monoclinic wolframite-type CuWO4 (space group P2/c), (010) surface, 16.6 Å film by r2SCAN (remark: not the ground state) -> surface ionization energy 7.67 eV
Ba3LaInO6 (barium lanthanum indium oxide) (space group R-3c), temp. 300 K by r2SCAN -> frequency below which phonons contribute 50% of κ_L 48 1/cm, frequency below which phonons contribute 90% of κ_L 189 1/cm
Y3Pt2Si2 (yttrium platinum silicide) (space group Cmcm), (021) surface plane, terminated by Pt over Y and, on the other side, terminated by Y over YSi by r2SCAN -> surface energy averaged over both terminations 1.42 J m⁻², azimuthally averaged mean surface stress (tensile > 0) 1.1 N/m
SrTaO3 (strontium tantalum oxide) (space group Pm-3m), at the lattice parameters of SrVO3 by LDA -> DOS within ~0.2 eV of E_F 0.185 states/eV per atom
cubic V3Sb(110) on an orthorhombic Sb2Se3(100) substrate by r2SCAN+rVV10 (remark: this method failed a lab check: work of separation) -> work of separation (WoS) 3.72 J m⁻²
V3WMo (space group C2/m) by r2SCAN -> CIELAB lightness L* 81, a* coordinate in CIELAB color space -1, b* coordinate in CIELAB colour space 2, chroma in the CIE L*a*b* colour space 2
Ba2As (barium arsenide) (space group I4/mmm) by PBEsol -> enthalpy of formation -0.89 eV atom⁻¹
CsTiBr3 (cesium titanium bromide) (space group C2/m) by r2SCAN+U+rVV10 -> first-neighbor distance r(Ti–Br) 2.69 Å, first-neighbor distance r(Cs–Br) 3.78 Å
Hg2Pb3SnS6 (space group P3m1) by HSE06 -> calculated electronic band gap 0.51 eV
Pd-Au-In compound Pd6AuIn (space group C2/m) by r2SCAN -> interband imaginary permittivity ε″ at 0.5 eV 55, interband imaginary permittivity ε″ at 0.75 eV 42, interband imaginary permittivity ε″ at 1 eV 36, interband imaginary permittivity ε″ at 1.25 eV 32, interband imaginary permittivity ε″ at 1.5 eV 26, interband imaginary permittivity ε″ at 2 eV 17
YLuTa2O8 (yttrium lutetium tantalum oxide) (space group C2) by HSE06 -> enthalpy of formation -3.38 eV atom⁻¹
Na3In3RuO8 (space group R-3m) by r2SCAN -> magnitude of the In quadrupole coupling constant 177 MHz, In NQR frequency ν_NQR (highest line) 29.3 MHz, main component V_zz of the EFG tensor at Ru 18.3 ×10²¹ V/m², electric field gradient asymmetry η at the ruthenium nucleus 0.23, magnitude of the Ru quadrupole coupling constant 204 MHz, Ru NQR frequency ν_NQR (highest line) 60.5 MHz
NiV2S4 (nickel vanadium sulfide) (space group C2/m), neutral point defect v_Ni, μ_Ni at the Ni-rich limit by r2SCAN -> formation energy of the unrelaxed defect 1.26 eV, net magnetic moment change Δμ 0.0 Bohr magnetons
V2Te (vanadium telluride) (space group P4/nmm) by vdW-DF3-opt2 -> enthalpy of formation -0.14 eV atom⁻¹
double perovskite TiLa2MgO6, point defect Eu_La, on 1 of 8 sublattice sites by r2SCAN -> total spin magnetic moment of the cell 6 Bohr magnetons, largest local spin magnetic moment μ_spin 6.071 Bohr magnetons
Hf2V2C3 (space group C2/m) by r2SCAN -> reflectivity at 450 nm 40 %, reflectivity at 550 nm 46 %, reflectivity at 633 nm 53 %, reflectivity at 650 nm 53 %
monoclinic zirconium dioxide (space group P21/c), N_O–C_O center by r2SCAN (remark: a level of C_O–N_O may be missing) -> metastable E(+5/+4) - E_VBM 2.79 eV, metastable E(+4/+3) - E_VBM 0.43 eV, metastable E(+1/0) - E_VBM 3.09 eV, metastable E(0/−1) - E_VBM 2.92 eV, metastable E(−1/−2) - E_VBM 3.23 eV, metastable E(−2/−3) - E_VBM 2.40 eV
Eu2MgVO6 (space group C2/m) by r2SCAN -> net spin moment 1.30 μ_B/atom
LiNbCrB6 (space group P63/mmc), no spin by r2SCAN -> K_0 245 GPa
Ca-Pd-Zn-Ag compound Ca4Pd4ZnAg (space group C2/m) by PET-OMAD-S (machine-learned potential) -> K_0 69 GPa
alpha-quartz GeO2 (space group P3121), Al on Ge's site next to a vacancy of O by HSE06 -> E(+1/0) - E_VBM 3.45 eV, E_CBM - E(+1/0) 2.02 eV, E(0/−1) - E_VBM 3.58 eV, E_CBM - E(0/−1) 1.89 eV
Sc-Au-In compound Sc2AuIn (space group P4/mmm), at a pressure of 1 GPa by LDA (remark: doubtful: differences from other cells or methods may come from unequal k-meshes, smearings or other settings; without LO-TO splitting) -> highest-frequency Γ mode without LO–TO splitting 238 1/cm
Ca2PbBr6 (calcium lead bromide), neutral point defect V_Br (next to 1 Ca and 2 Pb) in a sheet, calculated in a cell of 27 atoms by HSE06 -> calculated maximum gap around the Fermi energy 2.329 eV, calculated highest occupied to lowest unoccupied eigenvalue gap 1.070 eV, total spin magnetic moment of the cell 1 Bohr magnetons, largest local spin magnetic moment μ_spin 0.186 Bohr magnetons
K6CoSe4 (space group P63mc), (0001) surface, ending in half a plane of K over 3 K and Se and, on the other side, ending in half a plane of K over Co by r2SCAN+rVV10 -> surface energy averaged over both terminations 0.42 J m⁻², azimuthally averaged mean surface stress (tensile > 0) -0.1 N/m